First-principles data

r2SCAN gives NaI3O8 [P-4, tetragonal] a powder d of 5.72 pm/V, a largest d with pump and harmonic polarised alike of 7.81 pm/V and a Miller ratio of 0.275 pm/V.
r2SCAN predicts that Pd6PtCu2 [P42/mnm] has a sizes of spin moments (with spin-orbit coupling, Pd) of 0.21 μB, a sizes of spin moments (with spin-orbit coupling, Pt) of 0.27 μB and a net spin moment (with spin-orbit coupling) of 1.51 μB per formula unit.
r2SCAN predicts that Ag6AuIn [P-6m2] has a states at Fermi level with spin-orbit coupling of 0.23 per eV per atom.
r2SCAN predicts that Al5Fe4W [P4/mmm, tetragonal] has a mean Bader basin volume (W) of 22.3 Å³, a mean Bader basin volume (Fe) of 16.3 Å³ and a mean Bader basin volume (Al) of 9.0 Å³.
PBEsol gives In2CO [R-3m, rhombohedral] an energy of formation of -0.1 eV per atom.
r2SCAN gives AlWO4 [Cmmm, orthorhombic] (under uniaxial strain of -4.5% in the [001] direction, other dimensions fixed) (remark: without LO-TO splitting) a top optical phonon of 933 cm⁻¹.
r2SCAN+U predicts that inverse spinel copper cobaltite [Imma, orthorhombic] (temperature: 600 K) has a frequency below which heat is carried in 100 nm grains (50%) of 112 cm-1 and a frequency below which heat is carried in 100 nm grains (90%) of 280 cm-1.
PBEsol gives K2TeCl4 [I4/mmm, tetragonal] a hole mass (harmonic mean over directions) of 2.653 m_e, a shear modulus (Hill average) of 6.42 GPa, a Young's modulus (Hill average) of 16.35 GPa, an elastic constant C11 of 29.03 GPa and an elastic constant C12 of 6.92 GPa.
HSE06 gives substitutional N on the S site adjacent to a missing S atom in 2H-tungsten disulphide [P6_3/mmc, hexagonal] a binding energy (positive if they attract) (N_S(0) + v_S(0) + h⁺ → N_S–v_S(+1)) of 0.77 eV, a binding energy (positive if they attract) (N_S(0) + v_S(0) → N_S–v_S(0)) of 0.41 eV and a binding energy (positive if they attract) (N_S(-1) + v_S(0) → N_S–v_S(-1)) of 0.10 eV.
r2SCAN gives ZnRh3La4 [Pmm2, orthorhombic] an absorption of a small sphere in water (400 to 700 nm) of 14 μm²/μm³ and an absorption of a small sphere in water (700 to 1350 nm) of 5.4 μm²/μm³.
WC gives Bi2Mg6N [Fm-3m, cubic] a volume of 21 Å³ per atom.
r2SCAN gives Tl2Mg5 [Ibam, orthorhombic] an energy of formation of -0.1 eV per atom.
r2SCAN predicts that In2Ir3Hf2 [R-3m, rhombohedral] has a states at the Fermi level per eV per atom of its element (Hf 5d) of 0.21, a states at the Fermi level per eV per atom of its element (Ir 5d) of 0.19, a states at the Fermi level per eV per atom of its element (In 5s) of 0.035 and a states at the Fermi level per eV per atom of its element (In 5p) of 0.17.
r2SCAN gives AgPt2Mg3Y3 [P-62m, hexagonal] an elastic constant (C11) of 109 GPa, an elastic constant (C12) of 61.8 GPa, an elastic constant (C13) of 70.4 GPa, an elastic constant (C33) of 105 GPa and an elastic constant (C44) of 31.6 GPa.
r2SCAN with HSE06 band edges predicts that substitutional N on the Se site in olivine-type Mg2SiSe4 (4c position, (x, y, z) = (0.07, 0.25, 0.74)) (remark: further charges may be stable) has an emission width at 300 K (electron capture at charge 0) of 0.43 eV.
r2SCAN predicts that LiF [P63/mmc] has a calculated band gap of 8.7 eV. As measured, LiF (Fm-3m) has a band gap of 13.6 eV (direct, at zone centre).